WSn3S3Se5 (space group P3m1) was studied in r2SCAN+rVV10, where its cell volume V (12 atoms) equals 284.5 Å³.

Within PBEsol, ZrTi2Ru (space group P4/nmm) is found to have a cell volume V (Z = 2) of 133.1 Å³.

Within r2SCAN, Ni3Ir4 (space group I4/mmm) is found to have a cell volume V (Z = 2) of 178.4 Å³.

Within r2SCAN, Pd5In7 (space group I4mm) is found to have a cell volume V (24 atoms) of 491.8 Å³.

Within r2SCAN, CuSi2BS6 (space group I-42d) is found to have a cell volume V (40 atoms) of 728.0 Å³.

Y4Rh4PbSi3 (space group I4mm) was studied in r2SCAN+SOC, where its cell volume V (Z = 2) equals 477.2 Å³.

Ta5NbW6 (space group Immm) was studied in r2SCAN, where its cell volume V equals 403.0 Å³, its number of atoms in the cell equals 24 and its volume per atom equals 16.79 Å³.

Within optB88-vdW, RhCuAl3 (space group I4mm) is found to have a cell volume V of 142.2 Å³ and a number of formula units Z of 2.

LaGa3O6 (space group P21/c) was studied in r2SCAN, where its cell volume V (80 atoms) equals 905.6 Å³.

Within PET-OMAD-S (machine-learned potential), TaNbC2 (space group P-6m2) is found to have a cell volume V of 43.66 Å³ and a number of atoms in the cell of 4.

InGaNSb (space group Cm) was studied in vdW-DF-cx, where its cell volume V equals 329.8 Å³, its number of atoms in the cell equals 16 and its volume per atom equals 20.61 Å³.

Y2PtCu (space group P4/mmm) was studied in LDA, where its cell volume V (Z = 1) equals 78.91 Å³.

hexagonal sodium phosphide was studied in r2SCAN, where its cell volume V equals 184.6 Å³, its number of formula units Z equals 2 and its volume per atom equals 23.07 Å³.

Pt2SeS (space group Fmmm) was studied in PET-MAD-S 1.6 (machine-learned potential), where its cell volume V equals 645.1 Å³ and its number of atoms in the cell equals 32.

Cs5Au5HgBi4 (space group P2/m) was studied in r2SCAN, where its cell volume V equals 636.6 Å³ and its number of atoms in the cell equals 15.

Within LDA, InGa3Te3Se (space group P3m1) is found to have a cell volume V (8 atoms) of 230.0 Å³.

GeZr2TiO8 (space group Cmm2) was studied in MACE-MPA-0 (machine-learned potential), where its cell volume V (24 atoms) equals 281.0 Å³ and its volume per atom equals 11.71 Å³.

Within HSE06, Sc2SbP (space group P63/mmc) is found to have a cell volume V of 174.8 Å³, a number of atoms in the cell of 8 and a volume per atom of 21.86 Å³.

Within PBEsol, Y8Cu5AuZn2 (space group I4/mmm) is found to have a cell volume V (32 atoms) of 666.4 Å³ and a volume per atom of 20.83 Å³.

Within PBEsol, tin (space group Imma) is found to have a cell volume V of 107.4 Å³, a number of atoms in the cell of 4 and a volume per atom of 26.85 Å³.

Within PET-OMat-S (machine-learned potential), Ta2GeTe (space group Imm2) is found to have a cell volume V of 157.7 Å³, a number of formula units Z of 2 and a volume per atom of 19.72 Å³.

Within PET-OMAD-S (machine-learned potential), ZrGaCd2 (space group I4/mmm) is found to have a cell volume V (Z = 2) of 156.9 Å³ and a volume per atom of 19.62 Å³.

Within r2SCAN0, Ga4Al3NAs6 (space group R3m) is found to have a cell volume V (hexagonal axes, Z = 3) of 867.7 Å³.

Within PET-OMat-S (machine-learned potential), Sr2HfTiO6 (space group Pmm2) is found to have a cell volume V of 133.9 Å³, a number of formula units Z of 1 and a volume per atom of 13.39 Å³.

AgCuInGaSe2Te2 (space group C2) was studied in PBEsol, where its cell volume V (Z = 2) equals 431.3 Å³.

KNiPt4Si3 (space group Cmcm) was studied in r2SCAN, where its cell volume V equals 603.7 Å³ and its number of formula units Z equals 4.

Mn3FeGe4 (space group R3) was studied in PBE, where its cell volume V (hexagonal axes) equals 319.4 Å³ and its number of atoms in the cell equals 24.

Within r2SCAN+U, Sr2BiFeO6 (space group R32) is found to have a cell volume V (hexagonal axes) of 802.8 Å³ and a number of atoms in the cell of 60.

Within r2SCAN+rVV10, Ti3FeIr2 (space group P4/mmm) is found to have a cell volume V of 84.34 Å³ and a number of atoms in the cell of 6.

Cd3Se (space group P4/mmm) was studied in r2SCAN, where its cell volume V (4 atoms) equals 100.4 Å³.

Within PET-OMat-S (machine-learned potential), LaGa6Al (space group P4/mmm) is found to have a cell volume V (8 atoms) of 164.5 Å³.

C24H26Cr (space group P-1) was studied in r2SCAN+rVV10, where its cell volume V (Z = 1) equals 456.4 Å³ and its volume per atom equals 8.950 Å³.